LuCoSi2O7 (Cmme) / PBE+U / unit-cell volume (44 atoms) 456.3 Å³
trigonal LiMg2NCl2 (P-3m1, No. 164) / DFT-r2SCAN / unit-cell volume 87.12 Å³ / number of formula units Z 1
monoclinic Zr4VCrN6 (C2/m, No. 12) / DFT-PBEsol / unit-cell volume 262.4 Å³ / number of formula units Z 2
Nb2W2C3 (C2/m) / PET-MAD-S 1.6 (machine-learned potential) / unit-cell volume 165.4 Å³ / number of formula units Z 2
monoclinic Sn2P2Se6 (P2_1/c, No. 14) / DFT-HSE06 / unit-cell volume 541.2 Å³ / number of atoms in the cell 20 / volume per atom 27.06 Å³
trigonal Cs3Sn2I9 (P-3m1, No. 164) / r2SCAN+rVV10 / unit-cell volume 614.6 Å³ / number of formula units Z 1
Y2AgZn4Al3 (P-4m2) / DFT-r2SCAN / unit-cell volume (10 atoms) 185.9 Å³
cubic NaNbRhIn (F-43m, No. 216) / r2SCAN+SOC / unit-cell volume 272.6 Å³ / number of formula units Z 4 / volume per atom 17.04 Å³
orthorhombic Ta (Cccm, No. 66) / DFT-r2SCAN / unit-cell volume (12 atoms) 221.3 Å³
SiC (P63/mmc) / DFT-PBEsol / unit-cell volume (Z = 2) 33.58 Å³
KOs2O6 (Fd-3m) / HSEsol / unit-cell volume (Z = 8) 1004 Å³
SrCa2Te3 (Immm) / DFT-r2SCAN / unit-cell volume 410.7 Å³ / number of formula units Z 2
orthorhombic RbCu2VS4 (Ama2, No. 40) / HSEsol / unit-cell volume (32 atoms) 717.8 Å³
orthorhombic Ag2In3Sn3 (C222, No. 21) / DFT-r2SCAN / unit-cell volume 385.7 Å³ / number of atoms in the cell 16
hexagonal Na3AgTe (P6_3/m, No. 176) / DFT-r2SCAN / unit-cell volume (10 atoms) 292.5 Å³
trigonal Cs3As2I9 (P-3m1, No. 164) / PET-OMat-S (machine-learned potential) / unit-cell volume (Z = 1) 645.9 Å³
La7NdBi7IO32 (P1) / DFT-r2SCAN / unit-cell volume (48 atoms) 711.8 Å³
monoclinic AgSnGe2Te4 (P2/m, No. 10) / PET-OMat-S (machine-learned potential) / unit-cell volume 222.3 Å³ / number of atoms in the cell 8
BiZrO4 (P-1) / r2SCAN+rVV10 / unit-cell volume 312.7 Å³ / number of formula units Z 4
trigonal Cu2ZnSnO4 (P-3m1, No. 164) / DFT-PBEsol / unit-cell volume 103.9 Å³ / number of atoms in the cell 8
Sn3Ge2Br8 (P-3m1) / r2SCAN+rVV10 / unit-cell volume (13 atoms) 423.7 Å³
GeBiSbSe4 (I-4m2) / DFT-PBEsol / unit-cell volume 363.8 Å³ / number of formula units Z 2 / volume per atom 25.98 Å³
Cd4TeSe3 (P-43m) / bond-order (force field) / unit-cell volume 232.7 Å³ / number of atoms in the cell 8
orthorhombic Pt8Al (Cmmm, No. 65) / DFT-r2SCAN / unit-cell volume 541.8 Å³ / number of atoms in the cell 36